First-principles data

Q: What does MS-PBEl give for AgCdLiO2 (P3m1, trigonal)?
A: The unit-cell volume is 67.43 Å³ and the number of atoms in the cell is 5.

Task: estimate the r²SCAN+rVV10 result for NpIBr6 (C2/m).
Answer: cell volume V 627.4 Å³ and number of atoms in the cell 16

Task: estimate the optB86b-vdW result for Al2Ge (P-3m1, trigonal).
Answer: conventional cell volume (3 atoms) 51.84 Å³ and volume per atom 17.28 Å³

Task: estimate the r²SCAN+U result for V2O3F3 (C2).
Answer: unit cell volume 387.8 Å³, number of formula units Z 4 and volume per atom 12.12 Å³

Q: What does SCAN give for Pb4HgSeTe4 (I4/mmm)?
A: The unit-cell volume (Z = 2) is 655.6 Å³.

Q: What does PET-OMAD-S (machine-learned potential) give for AlGaN4Sc2 (C2/m, monoclinic)?
A: The unit-cell volume is 160.0 Å³ and the number of formula units Z is 2.

Q: What does PET-OMat-S (machine-learned potential) give for RuTi (Imma, orthorhombic)?
A: The unit cell volume is 118.2 Å³, the number of formula units Z is 4 and the volume per atom is 14.77 Å³.

Q: What does SOGGA11 give for MgHg2S2Se (Cmc21)?
A: The unit cell volume is 681.3 Å³, the number of atoms in the cell is 24 and the volume per atom is 28.39 Å³.

Task: estimate the DFT (r2SCAN) result for Ti3Rh4Au (P4/mmm).
Answer: conventional cell volume 119.3 Å³, number of atoms in the cell 8 and volume per atom 14.91 Å³

Task: estimate the PET-OMat-S (machine-learned potential) result for ReFe4 (I4/mmm).
Answer: unit-cell volume 121.6 Å³ and number of atoms in the cell 10

Task: estimate the DFT (r2SCAN) result for Al3Pd2Rh (P4/mmm, tetragonal).
Answer: cell volume (6 atoms) 83.28 Å³

Q: What does PET-OMat-S (machine-learned potential) give for AlInNa2Se4 (I-4, tetragonal)?
A: The unit cell volume is 470.4 Å³ and the number of formula units Z is 2.

Q: What does DFT (r2SCAN) give for CoHfNiZr (Amm2, orthorhombic)?
A: The cell volume is 128.0 Å³ and the number of formula units Z is 2.

Q: What does r²SCAN+D4 give for Br3Ir (R-3, rhombohedral)?
A: The conventional cell volume (hexagonal axes, 24 atoms) is 636.0 Å³.

Q: What does MACE-MPA-0 (machine-learned potential) give for CoMoRu2 (P-6m2, hexagonal)?
A: The unit-cell volume is 54.29 Å³, the number of atoms in the cell is 4 and the volume per atom is 13.57 Å³.

Q: What does DFT (r2SCAN) give for CoMnSi4 (I4_1/acd, tetragonal)?
A: The conventional cell volume (96 atoms) is 1187 Å³.

Q: What does MACE-MPA-0 (machine-learned potential) give for InMo2Te8Zr2 (Imm2, orthorhombic)?
A: The conventional cell volume (Z = 2) is 747.5 Å³.

Q: What does r²SCAN+rVV10 give for I2LaS2Y (P2/c, monoclinic)?
A: The volume of the unit cell (12 atoms) is 433.7 Å³.

Task: estimate the DFT (PBE) result for Au2Be (I4/mmm, tetragonal).
Answer: cell volume V (6 atoms) 87.49 Å³

Q: What does DFT (r2SCAN) give for PtYbZn (Pnma, orthorhombic)?
A: The volume of the unit cell (Z = 4) is 229.2 Å³ and the volume per atom is 19.10 Å³.

Q: What does DFT (r2SCAN) give for AlGa3Mn4Nb4Ni4 (P-43m, cubic)?
A: The unit-cell volume is 210.3 Å³, the number of atoms in the cell is 16 and the volume per atom is 13.14 Å³.

Task: estimate the DFT (PBEsol) result for Mg2CuInS4 (I-42m).
Answer: volume of the unit cell (16 atoms) 346.0 Å³

Task: estimate the r²SCAN+rVV10 result for C8H6N2O2 (P-1, triclinic).
Answer: conventional cell volume 346.0 Å³ and number of formula units Z 2

Task: estimate the DFT (PBE) result for Li2PbSn (Fm-3m, cubic).
Answer: cell volume 346.0 Å³, number of formula units Z 4 and volume per atom 21.63 Å³

Q: What does MS2 give for L12 Ni3Ge (Pm-3m)?
A: The unit cell volume (Z = 1) is 43.45 Å³ and the volume per atom is 10.86 Å³.

Q: What does CAM-B3LYP give for BiLaRb2STe3 (Pm, monoclinic)?
A: The cell volume (8 atoms) is 311.2 Å³.

Task: estimate the DFT (PBEsol) result for AgTeTl (Pnma, orthorhombic).
Answer: unit cell volume (12 atoms) 321.8 Å³

Q: What does SevenNet-0 (machine-learned potential) give for CoMnNi6 (P4/mmm, tetragonal)?
A: The cell volume (Z = 1) is 88.26 Å³.

Q: What does HSE06+D3 give for Br6GeTi (R-3, rhombohedral)?
A: The cell volume (hexagonal axes, Z = 3) is 645.1 Å³.

Q: What does PBEsol+D3 give for As2Ga3Sb (I-4m2, tetragonal)?
A: The volume of the unit cell is 292.6 Å³ and the number of formula units Z is 2.

Task: estimate the optB88-vdW result for NbSSe2Sn2Te3 (Cm, monoclinic).
Answer: unit cell volume (Z = 2) 526.8 Å³

Task: estimate the DFT (PBEsol) result for Br4Cl2In2Pd (I4/mmm, tetragonal).
Answer: unit cell volume (Z = 2) 477.8 Å³